Simulation summary

- Ba₅Ti₂N₆ (space group #2): DFT-r2SCAN strongest IR peak position 594 cm-1, IIR of the strongest band 3361 km/mol, combined IR intensity of all vibrational modes 17567 km/mol, highest polar LO phonon frequency 765 cm-1
- CsMnSb (space group P4/nmm): r2SCAN+rVV10 and PBEsol+U strongest IR peak position 168 cm-1, IIR of the strongest band 244 km/mol, combined IR intensity of all vibrational modes 303 km/mol, highest polar LO phonon frequency 192 cm-1
- CsCu₃O₂ (space group #164): DFT-r2SCAN strongest IR peak position 569 cm-1, IIR of the strongest band 536 km/mol, combined IR intensity of all vibrational modes 721 km/mol, highest polar LO phonon frequency 640 cm-1
- CdCrF₆ (space group #148): r2SCAN+U and HSE06 strongest IR peak position 572 cm-1, IIR of the strongest band 1642 km/mol, combined IR intensity of all vibrational modes 3041 km/mol, highest polar LO phonon frequency 714 cm-1
- ullmannite-type BiIrTe: DFT-r2SCAN strongest IR peak position 182 cm-1, IIR of the strongest band 312 km/mol, combined IR intensity of all vibrational modes 634 km/mol, highest polar LO phonon frequency 192 cm-1
- ZnFeO(PO₄) (space group #9): r2SCAN+U and HSE06 strongest IR peak position 643 cm-1, IIR of the strongest band 1147 km/mol, combined IR intensity of all vibrational modes 7109 km/mol, highest polar LO phonon frequency 1144 cm-1
- KLi₆BiO₆ (space group #166): DFT-r2SCAN strongest IR peak position 500 cm-1, IIR of the strongest band 3706 km/mol, combined IR intensity of all vibrational modes 6936 km/mol, highest polar LO phonon frequency 679 cm-1
- La₃AgSiSe₇ (space group #173): DFT-r2SCAN strongest IR peak position 392 cm-1, IIR of the strongest band 640 km/mol, combined IR intensity of all vibrational modes 3368 km/mol, highest polar LO phonon frequency 447 cm-1
- Gd₂ZrO₅ (space group #63): r2SCAN and HSE06 strongest IR peak position 366 cm-1, IIR of the strongest band 2232 km/mol, combined IR intensity of all vibrational modes 8063 km/mol, highest polar LO phonon frequency 758 cm-1
- SnGeS₃ (space group #14): r2SCAN+rVV10 and r2SCAN strongest IR peak position 342 cm-1, IIR of the strongest band 287 km/mol, combined IR intensity of all vibrational modes 2018 km/mol, highest polar LO phonon frequency 439 cm-1
- cadmium pyroantimonate (space group #227): DFT-r2SCAN strongest IR peak position 706 cm-1, IIR of the strongest band 2852 km/mol, combined IR intensity of all vibrational modes 7839 km/mol, highest polar LO phonon frequency 785 cm-1
- AlOF (space group Pnma): DFT-r2SCAN strongest IR peak position 796 cm-1, IIR of the strongest band 233 km/mol, combined IR intensity of all vibrational modes 1655 km/mol, highest polar LO phonon frequency 944 cm-1
- ZrNiGe half-Heusler: DFT-r2SCAN strongest IR peak position 249 cm-1, IIR of the strongest band 840 km/mol, combined IR intensity of all vibrational modes 895 km/mol, highest polar LO phonon frequency 279 cm-1
- AgAlTeSe (space group #9): r2SCAN+rVV10 and r2SCAN strongest IR peak position 341 cm-1, IIR of the strongest band 255 km/mol, combined IR intensity of all vibrational modes 963 km/mol, highest polar LO phonon frequency 369 cm-1
- struvite-type TlMgPO₄·6H₂O: r2SCAN+rVV10 and r2SCAN strongest IR peak position 3126 cm-1, IIR of the strongest band 6364 km/mol, combined IR intensity of all vibrational modes 36289 km/mol, highest polar LO phonon frequency 3522 cm-1
- Hf₂Se₃S₃ (space group #6): r2SCAN+rVV10 and r2SCAN strongest IR peak position 199 cm-1, IIR of the strongest band 289 km/mol, combined IR intensity of all vibrational modes 1149 km/mol, highest polar LO phonon frequency 524 cm-1
- AgC₁₂N₂H₈Cl (space group #5): r2SCAN+rVV10 and r2SCAN strongest IR peak position 867 cm-1, IIR of the strongest band 191 km/mol, combined IR intensity of all vibrational modes 1296 km/mol, highest polar LO phonon frequency 3163 cm-1
- Ba3Ca2Ge2N6 (space group C2/c): DFT-r2SCAN strongest IR peak position 647 cm-1, IIR of the strongest band 2361 km/mol, combined IR intensity of all vibrational modes 13041 km/mol, highest polar LO phonon frequency 740 cm-1
- Ba₂Hf₃O₈ (space group #12): DFT-r2SCAN strongest IR peak position 271 cm-1, IIR of the strongest band 2272 km/mol, combined IR intensity of all vibrational modes 11115 km/mol, highest polar LO phonon frequency 643 cm-1
- MgNi₄O₈ (space group #166): r2SCAN+U and HSE06 strongest IR peak position 549 cm-1, IIR of the strongest band 2793 km/mol, combined IR intensity of all vibrational modes 7260 km/mol, highest polar LO phonon frequency 683 cm-1
- Rb₂Zn(H₂P₂O₇)₂·2H₂O (space group #2): DFT-r2SCAN strongest IR peak position 2619 cm-1, IIR of the strongest band 7995 km/mol, combined IR intensity of all vibrational modes 34849 km/mol, highest polar LO phonon frequency 3492 cm-1
- Cu₂Ti₃O₈ (space group #12): r2SCAN and HSE06 strongest IR peak position 254 cm-1, IIR of the strongest band 3771 km/mol, combined IR intensity of all vibrational modes 17378 km/mol, highest polar LO phonon frequency 766 cm-1
- CsCoF₃ (space group #12): r2SCAN+U and HSE06 strongest IR peak position 312 cm-1, IIR of the strongest band 201 km/mol, combined IR intensity of all vibrational modes 963 km/mol, highest polar LO phonon frequency 474 cm-1
- Ca3BCNCl2 (space group Pnma): DFT-r2SCAN strongest IR peak position 1555 cm-1, IIR of the strongest band 2508 km/mol, combined IR intensity of all vibrational modes 5949 km/mol, highest polar LO phonon frequency 1626 cm-1